DFT results

Crystal; Symmetry; Method; Remark; Result
CoNiRu₂; #156; PBEsol; another spin order may be lower; magnetic moment 1.96 μB/formula unit
AuBiBrK; #164; r²SCAN; -; magnetic moment per formula unit 0.00 μB